Calculated properties

1. Cu2Pb3GeAs6 in #1: BEEF-vdW (remark: doubtful: it includes the strain energy of another functional's geometry) ΔH_mix relative to CuGe2As3 (Cc) and CuPb2As3 (Cc) 10.56 meV atom⁻¹